Simulation summary

* trigonal Ca2Al2Se5 in P-3m1, +0.5% biaxial strain in the (0001) plane: HSE06+D3 computed minimum direct band gap 1.665 eV, elastic strain energy 0.385 meV atom⁻¹, mean in-plane stress σ_∥ (positive = tensile) 0.486 GPa
* tetragonal K5Nb(CN)8 in I-4: DFT (r2SCAN) computed lowest direct bandgap 2.00 eV
* orthorhombic Ca2Ni4Ge3 in Cmce: DFT (r2SCAN) L* value 78, CIELAB a* 2, CIELAB b* 10, C* (CIELAB color) 10
* orthorhombic Ti3MoIr2 in Cmmm, +1% biaxial strain in the (001) plane: DFT (PBEsol) wavenumber of the lowest-lying optical phonon at the Brillouin zone centre (negative if imaginary) 110.9 cm^-1
* trigonal Nb3VC2As2 in P3m1: DFT (r2SCAN) number of 4d electrons per niobium atom in filled states 4.1, centroid of the occupied Nb 4d PDOS (E_F = 0) -3.79 eV, number of 3d electrons per vanadium atom in filled states 3.9, centroid of the occupied V 3d PDOS (E_F = 0) -2.81 eV, number of 2p electrons per carbon atom in filled states 3.2, centroid of the occupied C 2p PDOS (E_F = 0) -4.66 eV
* UIr3 in Pm-3m: DFT (r2SCAN) magnetic moment 0.13 Bohr magnetons per atom
* stranskiite (CuZn2(AsO4)2), at 300 K: DFT (r2SCAN) κ_ph ∥ a 7.3 W/m-K, κ_L along b 6.0 W/m-K, phonon thermal conductivity parallel to c 4.5 W/m-K
* rhombohedral V6Rh12Zn in R-3: DFT (r2SCAN) bare Drude plasma energy 2.16 eV, lowest bare plasma energy over all polarisations 2.06 eV, lowest-energy plasmon 11.26 eV, LSPR quality factor −ε′/ε″ (λ = 633 nm) 0.18, α_s (opaque sample) 29 %, T_vis of a 10 nm film 8 %
* orthorhombic CdCo(AsO4)(OH) in Pnma: r²SCAN+U electron m* (∥ c) 0.32 m₀, electron effective mass along [010] 0.37 m₀, electron mass parallel to the a-axis 0.40 m₀
* trigonal GeSi3O8 in P3221: DFT (r2SCAN) slope of the VB edge energy vs. temperature at room temperature in a fixed cell 0.48 meV/K, VBM ZPR (fixed lattice) 456 meV, electron–phonon renormalisation of the valence band maximum at room temperature with fixed lattice parameters 542 meV
* Np2I8Br in P1: r²SCAN+rVV10 E_coh per atom 3.06 eV/atom, D_calc 5.80 g/cm^3, heat of formation with spin-orbit effects included -0.960 eV/atom
* triclinic NaSc3(H2PO3)6(HPO3)2 in P-1: DFT (r2SCAN) atomic volume 11.5 Å^3/atom
* Ca3LaRh4Sn8 in Cm, at 1 GPa: DFT (PBEsol) density of states within about 0.4 eV of the Fermi energy 0.404 states/eV per atom
* monoclinic Sb2OF8 in C2/m: r²SCAN+rVV10 d_NN(Sb–F) 1.85 angstrom, d_NN(Sb–O) 1.88 angstrom
* orthorhombic Co2Pt in Pnma: DFT (PBEsol) unit cell dimension a 5.142 angstrom, length of lattice vector b 3.676 angstrom, unit-cell edge length c 7.692 angstrom, D_calc 14.30 g/cm^3, nearest-neighbor distance averaged over all atoms 2.498 angstrom, average distance between Pt and its 12 nearest neighbours 2.593 angstrom
* C28H22Cd3O20P4 in P-1: r²SCAN+rVV10 elastic modulus c11 34.5 GPa, elastic modulus c12 16.9 GPa, elastic modulus c13 13.6 GPa, elastic modulus c22 43.2 GPa, elastic modulus c23 30.8 GPa, elastic modulus c33 129 GPa
* ZnGa3ON3 in P1, Zn vacancy, site 1a at 0.16 0.82 0.25: DD-RSH-CAM (-1/-2) charge transition level above the VBM 2.46 eV, (-1/-2) charge transition level below the CBM 0.75 eV
* cubic Y4RhAl in F-43m: DFT (r2SCAN) slope of ω(P) for the highest-energy phonon 7.7 cm-1/GPa, mode gamma of the highest-energy phonon 2.10, lowest mode gamma of vibrations at 50 cm-1 or higher 0.3, B_0 66 GPa
* monoclinic Ca3MnO4 in C2/m: r²SCAN+U antiferromagnetic transition temperature 3.4 K, T_MF 11 K, Curie-Weiss temperature θ_CW -14 K, width of the magnon spectrum 1.1 meV, maximum spin-wave velocity 0.56 km s⁻¹
* orthorhombic Zr3Ni4Ge4 in Immm: r²SCAN + SOC (remark: The undoped crystal's own electrons and holes change the coefficient by 10 μV/K or more up to 10²⁰ per cm³ at 300 K, up to 10²¹ at 600 K and up to 10²¹ at 900 K, and the second set's often at heavier doping and lower temperature too. Those values hang on the overlap, and on giving electrons and holes the same relaxation time. HSE06 gives these bands no gap) S_c (undoped, 300 K) -79 μV K⁻¹, S_c (undoped, 600 K) -84 μV K⁻¹, S_c (undoped, 900 K) -74 μV K⁻¹
* monoclinic V2O4F in Cc: r²SCAN+U V_zz at the F nucleus 9.10 ×10²¹ V/m², η_Q(F) 0.41
* orthorhombic MgIr6Al5 in Immm: DFT (r2SCAN) shear modulus 141 GPa, Young modulus 352 GPa, Poisson's ratio 0.25, D_calc 13.4 g/cm^3, K 237 GPa, universal anisotropy 0.00
* ScIn2N3 in P3m1: DFT (r2SCAN) D_calc 6.20 g/cm^3, energy above the convex hull of competing phases 102 meV atom⁻¹, E_coh per atom 4.56 eV/atom, DOS(E_F) 0.06 per eV per atom
* rhombohedral ZnIn2GeO6 in R3: DFT (r2SCAN) electron effective mass 0.22 m₀